Simulation summary

Calculations on NaCl-type ThS with phonons alone in r2SCAN, at 300 K yield a mean free path of electrons at 300 K in r2SCAN of 9.8 nm.